First-principles data

1. CsTlPb₂Cl₆ in No. 38: r²SCAN + SOC r2SCAN+SOC band gap 1.81 eV
2. RbK2AsO4 in I-42m: r²SCAN + SOC r2SCAN+SOC band gap 4.09 eV